First-principles data

Task: estimate the PBEsol result for B13N2 (space group R-3m).
Answer: cell volume V (hexagonal axes) 320.1 Å³ and number of formula units Z 3

Task: estimate the PBEsol result for Sn2ZrNbO6 (space group Pmm2).
Answer: cell volume V (10 atoms) 138.7 Å³ and volume per atom 13.87 Å³